DFT results

Calculations on monoclinic CrMn3P4 (Pm, monoclinic) with r2SCAN yield a cell volume V (Z = 1) of 110.8 Å³.
Calculations on trigonal Zr8Al4CN3 (P-3m1, trigonal) with PBEsol yield a cell volume V of 261.2 Å³ and a number of formula units Z of 1.